- BaTe₂ (barium ditelluride) [I4/mmm, #139], temperature: 600, bands: hse06, doping: 20: Boltzmann transport at a constant relaxation time (r2SCAN's bands fitted to HSE06's, with spin-orbit coupling) Seebeck coefficient with 10²⁰ holes per cm³ at 600 K from the bands alone 245 μV/K, conductivity mass with 10²⁰ holes per cm³ at 600 K 0.85 mₑ, complexity factor with 10²⁰ holes per cm³ at 600 K 2.4, peak power factor with holes at 600 K for 10 fs 33.6 μW/(cm K²), peak power factor with holes at 600 K for 10 fs along the best axis 36.9 μW/(cm K²), ratio of the best axis's peak power factor with holes at 600 K to the worst axis's at that doping 1.4